Simulation summary

CrPtF6 (space group P-1), no spin
functional: SOGGA
remark: doubtful: it includes the strain energy of another functional's geometry
energy relative to the ferromagnetic start: 1003 meV per Cr atom